First-principles data

crystal, space group, method, Sn orbital moment for magnetization along the b axis [μB]
chromium tin selenide (CrSnSe₃), #11, r2SCAN + SOC, -0.002